Calculated properties

compound & space group & theory & result \\
\hline
rhombohedral ordered Si₀.₅Ge₀.₂Sn₀.₃ & R3m & GFN1-xTB (tight binding) & conventional cell volume (hexagonal axes) 762.3 Å³; number of atoms in the cell 30 \\
monoclinic Al₄InAs₂Sb₃ & Cm & DFT (r2SCAN) & conventional cell volume 552.3 Å³; number of formula units Z 2 \\
Ti3TaSi8 & Cm & DFT (PBE) & unit cell volume 348.1 Å³; number of atoms in the cell 24 \\
orthorhombic GeS & Pnma & DFT-LDA & cell volume 152.9 Å³; number of atoms in the cell 8 \\
K2SiO3 & P21/c & MACE-MPA-0 (a learned potential that was trained on PBE), at its own relaxed structure and not DFT's & cell volume V (72 atoms) 1281 Å³ \\
monoclinic gadolinium pyrosilicate & P2₁/c & DFT (r2SCAN) & unit cell volume (Z = 4) 521.8 Å³ \\
tetragonal Ag₂BaGeS₄ & I4̄2m & DFT (r2SCAN) & unit-cell volume 379.4 Å³; number of atoms in the cell 16 \\
trigonal lanthanum aluminum bromide (LaAl₃Br₁₂) & P3₁21 & r²SCAN+rVV10 & volume of the conventional unit cell (48 atoms) 1697 Å³ \\
rhombohedral Sr₂Ir₃Ag intermetallic & R3̄m & vdW-DF-cx & volume of the conventional unit cell (hexagonal axes, 18 atoms) 351.8 Å³ \\
rhombohedral potassium cadmium phosphide (KCd₄P₃) & R3̄m & DFT (r2SCAN) & volume of the unit cell (hexagonal axes) 588.9 Å³; number of formula units Z 3 \\
monoclinic CoCu intermetallic & P2/m & MACE-MPA-0 (machine-learned potential) & volume of the conventional unit cell 91.61 Å³; number of atoms in the cell 8 \\
orthorhombic WIr₂Pt intermetallic & Ama2 & DFT (r2SCAN) & volume of the unit cell (16 atoms) 235.4 Å³ \\
Co3PtSi4 & R3 & DFT-LDA & cell volume (hexagonal axes) 270.5 Å³; number of atoms in the cell 24; volume per atom 11.27 Å³ \\
tetragonal barium copper antimonide (BaCu₂Sb₂) & P4/nmm & DFT (r2SCAN) & unit cell volume (Z = 2) 236.2 Å³ \\
orthorhombic Al₃ScAsS₃ & Immm & DFT (r2SCAN) & cell volume V 288.8 Å³; number of formula units Z 2; volume per atom 18.05 Å³ \\
orthorhombic Al₂TeS & Fmmm & DFT (PBEsol) & cell volume V 755.4 Å³; number of formula units Z 8; volume per atom 23.61 Å³ \\